First-principles data

Au2S [Pn-3m] (+2% biaxial strain in the (001) plane) was studied in GW (G₀W₀@PBE), where its calculated band gap E_g equals 2.28 eV.

Within r²SCAN, CsAgZnF5 [C2/c] is found to have a ρ of 5.02 g/cm³ and a cohesive energy (E_coh) of 3.43 eV atom⁻¹.

Ba3HfSn2O9 [P4/mmm] was studied in r²SCAN (remark: doubtful), where its directionally averaged hole effective mass (harmonic mean) equals 1.807 m₀.

Li5NBr2 [P4/mmm] was studied in HSE, where its calculated minimum direct energy gap equals 1.66 eV.

LuAgCu4S4 [P2/c] was studied in DD-r2SCANH with spin-orbit coupling, where its minimum direct energy gap less the fundamental gap with the dielectric-dependent hybrid DD-r²SCANH equals 0.06 eV.

Measurements on B (phase not stated) at ambient pressure find a band gap of 1.55 eV (298 K). Within HSE06@PBE, α-B [R-3m] (at 7.5 GPa) is found to have a calculated band gap E_g of 1.70 eV.

Heusler Pd2TiIn was studied in r2SCAN, for the best-conducting or the mean polarisation (remark: above a zero of ε1 at 1.40 eV that is too damped to count), where its energy of the lowest-lying plasmon mode for the most conducting or the mean polarization equals 12.33 eV.

monoclinic HfO2 [P21/c] (-1% biaxial strain in the (001) plane) was studied in PW91 (remark: doubtful), where its directionally averaged hole effective mass (harmonic mean) equals 2.551 m₀.

LaPSe2S2 [Pnnm] was studied in r2SCAN+rVV10, where its net spin moment equals 0.00 μB per atom.

Within DFT-LDA, TiRhCoAl [P4mm] is found to have an electronic density of states near the Fermi level (within about 0.2 eV) of 0.632 states/eV per atom and an average Fermi velocity of 2.703 10⁵ m/s.

Within GGA-PBE, TaOs2Zn [Fm-3m] is found to have a net spin moment of 0.00 μB per atom.

Within r²SCAN, CsGeF3 [P2_1/m] (remark: without LO-TO splitting) is found to have an ω_max(Γ) of 564 cm-1.